1. Sc₂SeS₂ [Immm]: strained cells' stresses (r2SCAN) longitudinal modulus, as AMSET was given it 111 GPa
2. Co₃FeSc₄ [I4/mmm]: r2SCAN magnetisation 0.096 T, spin polarisation at Fermi level -19 %
3. NaY(PO4)F [C2/m], Cr on Y's site: r2SCAN with HSE06 band edges (remark: further charges may be stable) transition level above valence band (-2/-3) 6.85 eV, transition level below conduction band (-2/-3) 0.67 eV
4. SnZrF₆ [P2/c], point defect Vac_F, Wyckoff site 4g, x = 0.11, y = 0.2, z = 0.03: r2SCAN+rVV10 with HSE06 band edges (remark: further charges may be stable) zero phonon line (hole capture at charge 0) 3.49 eV, relaxation energy (hole capture at charge 0) 1.39 eV, mean phonon energy (hole capture at charge 0) 55 meV, lower bound on the Huang Rhys factor (hole capture at charge 0) 25.2, classical barrier to nonradiative capture (hole capture at charge 0) 0.79 eV, emission peak if radiative (hole capture at charge 0) 2.10 eV